Computed values

formula & space group & functional & result \\
\hline
indium(II) oxide & P4$_1$2$_1$2 & MACE-MPA-0 (machine-learned potential) & unit cell volume (16 atoms) 370.7 Å³; volume per atom 23.17 Å³ \\
La$_3$Y$_2$ & P-3m1 & DFT (r2SCAN) & unit cell volume 179.4 Å³; number of atoms in the cell 5 \\